Calculated properties

r2SCAN+rVV10 run on LaYSb (I4/mmm, #139), 121Sb Mössbauer effect finished: antimony isomer shift referenced to InSb = 1.77 mm/s, nuclear quadrupole coupling constant of antimony = 0.30 mm/s, principal EFG component Vzz at the Sb site = -0.68 ×10²¹ V/m², EFG asymmetry (Sb) = 0.00
r²SCAN run on HfZrSb (P4/nmm), 121Sb Mössbauer spectrum finished: antimony isomer shift referenced to InSb = 2.54 mm/s, nuclear quadrupole coupling constant of antimony = 0.87 mm/s, principal EFG component Vzz at the Sb site = -1.98 ×10²¹ V/m², EFG asymmetry (Sb) = 0.00
r2SCAN+rVV10 run on Na2PuSbSe4 (P2/m, #10), 121Sb Mössbauer effect finished: antimony isomer shift referenced to InSb = -8.32 mm/s, nuclear quadrupole coupling constant of antimony = 0.94 mm/s, principal EFG component Vzz at the Sb site = 2.15 ×10²¹ V/m², EFG asymmetry (Sb) = 0.98
r2SCAN+rVV10 run on InSbBr4 (C2/c, #15), 121Sb Mössbauer effect finished: antimony isomer shift referenced to InSb = -6.56 mm/s, nuclear quadrupole coupling constant of antimony = 7.13 mm/s, principal EFG component Vzz at the Sb site = -16.3 ×10²¹ V/m², EFG asymmetry (Sb) = 0.30
r2SCAN+rVV10 run on SbTe (Imm2, #44), 121Sb Mössbauer effect finished: antimony isomer shift referenced to InSb = -4.07 mm/s, nuclear quadrupole coupling constant of antimony = 6.26 mm/s, principal EFG component Vzz at the Sb site = -14.3 ×10²¹ V/m²
r²SCAN run on Ca2InSbN (P4/mmm), 121Sb Mössbauer spectrum finished: antimony isomer shift referenced to InSb = 0.79 mm/s, nuclear quadrupole coupling constant of antimony = 7.12 mm/s, principal EFG component Vzz at the Sb site = -16.2 ×10²¹ V/m², EFG asymmetry (Sb) = 0.00
r2SCAN+rVV10 run on BaMgBiSb (I4/mmm, #139), 121Sb Mössbauer effect finished: antimony isomer shift referenced to InSb = -1.46 mm/s, nuclear quadrupole coupling constant of antimony = 24.40 mm/s, principal EFG component Vzz at the Sb site = -55.7 ×10²¹ V/m², EFG asymmetry (Sb) = 0.23
r2SCAN+rVV10 run on Ca2PtSb (P21/m, #11), 121Sb Mössbauer effect finished: antimony isomer shift referenced to InSb = 1.34 mm/s, nuclear quadrupole coupling constant of antimony = 5.07 mm/s, principal EFG component Vzz at the Sb site = -11.6 ×10²¹ V/m², EFG asymmetry (Sb) = 0.21
r²SCAN run on Ti5Sb3Se (P63/mcm, #193), 121Sb Mössbauer effect finished: antimony isomer shift referenced to InSb = 1.70 mm/s, nuclear quadrupole coupling constant of antimony = -7.06 mm/s, principal EFG component Vzz at the Sb site = 16.1 ×10²¹ V/m², EFG asymmetry (Sb) = 0.07
r²SCAN run on AgGeSbO5 (C2/c), 121Sb Mössbauer spectrum finished: antimony isomer shift referenced to InSb = 8.74 mm/s, nuclear quadrupole coupling constant of antimony = 3.30 mm/s, principal EFG component Vzz at the Sb site = 7.52 ×10²¹ V/m², EFG asymmetry (Sb) = 0.98
r²SCAN run on Pt3Sb (Cmmm), 121Sb Mössbauer spectrum finished: antimony isomer shift referenced to InSb = -0.03 mm/s, nuclear quadrupole coupling constant of antimony = 1.74 mm/s, principal EFG component Vzz at the Sb site = -3.97 ×10²¹ V/m², EFG asymmetry (Sb) = 0.24
r²SCAN run on Sr5Ni2Sb (I4/mcm, #140), 121Sb Mössbauer effect finished: antimony isomer shift referenced to InSb = 1.13 mm/s, nuclear quadrupole coupling constant of antimony = -1.91 mm/s, EFG asymmetry (Sb) = 0.00
r²SCAN run on Pd9Sb2Te (P4/mmm, #123), 121Sb Mössbauer effect finished: antimony isomer shift referenced to InSb = 0.67 mm/s, nuclear quadrupole coupling constant of antimony = 1.09 mm/s, principal EFG component Vzz at the Sb site = -2.48 ×10²¹ V/m², EFG asymmetry (Sb) = 0.00
r²SCAN run on InSb2O4Cl (P4/mmm, #123), 121Sb Mössbauer effect finished: antimony isomer shift referenced to InSb = -6.39 mm/s, nuclear quadrupole coupling constant of antimony = 8.95 mm/s, principal EFG component Vzz at the Sb site = -20.4 ×10²¹ V/m², EFG asymmetry (Sb) = 0.00
r²SCAN run on Ti5FeSb2 (I4/mcm, #140), 121Sb Mössbauer effect finished: antimony isomer shift referenced to InSb = 2.14 mm/s, nuclear quadrupole coupling constant of antimony = -5.58 mm/s, principal EFG component Vzz at the Sb site = 12.7 ×10²¹ V/m², EFG asymmetry (Sb) = 0.93
r2SCAN+rVV10 run on Al2SbAs (P-4m2, #115), 121Sb Mössbauer effect finished: antimony isomer shift referenced to InSb = 1.65 mm/s, nuclear quadrupole coupling constant of antimony = -1.76 mm/s, principal EFG component Vzz at the Sb site = 4.00 ×10²¹ V/m², EFG asymmetry (Sb) = 0.00
r²SCAN run on Ag2SbTeSe4 (C2/c, #15), 121Sb Mössbauer effect finished: antimony isomer shift referenced to InSb = -7.10 mm/s, nuclear quadrupole coupling constant of antimony = 0.98 mm/s, principal EFG component Vzz at the Sb site = -2.23 ×10²¹ V/m², EFG asymmetry (Sb) = 0.56
r2SCAN+rVV10 run on Na2LiInSb2 (Ibam, #72), 121Sb Mössbauer effect finished: antimony isomer shift referenced to InSb = 0.48 mm/s, nuclear quadrupole coupling constant of antimony = 10.07 mm/s, principal EFG component Vzz at the Sb site = -23.0 ×10²¹ V/m², EFG asymmetry (Sb) = 0.13
r2SCAN+rVV10 run on Rb4RhSbBr12 (P4/mmm, #123), 121Sb Mössbauer effect finished: antimony isomer shift referenced to InSb = 0.96 mm/s, nuclear quadrupole coupling constant of antimony = -0.03 mm/s
r²SCAN run on Ti2Ni2SnSb (R3m, #160), 121Sb Mössbauer effect finished: antimony isomer shift referenced to InSb = 2.82 mm/s, nuclear quadrupole coupling constant of antimony = 0.33 mm/s, principal EFG component Vzz at the Sb site = -0.76 ×10²¹ V/m², EFG asymmetry (Sb) = 0.00
r²SCAN run on Sr3AlSbO7 (I4mm, #107), 121Sb Mössbauer effect finished: antimony isomer shift referenced to InSb = 8.83 mm/s, nuclear quadrupole coupling constant of antimony = 6.27 mm/s, principal EFG component Vzz at the Sb site = -14.3 ×10²¹ V/m², EFG asymmetry (Sb) = 0.00
r²SCAN run on SrRh4Sb2 (P42/mnm, #136), 121Sb Mössbauer effect finished: antimony isomer shift referenced to InSb = 2.06 mm/s, nuclear quadrupole coupling constant of antimony = -2.31 mm/s, principal EFG component Vzz at the Sb site = 5.27 ×10²¹ V/m², EFG asymmetry (Sb) = 0.67
r2SCAN+rVV10 run on RbBaSbSe4 (P21/m, #11), 121Sb Mössbauer effect finished: antimony isomer shift referenced to InSb = 1.87 mm/s, nuclear quadrupole coupling constant of antimony = -1.41 mm/s, principal EFG component Vzz at the Sb site = 3.21 ×10²¹ V/m², EFG asymmetry (Sb) = 0.28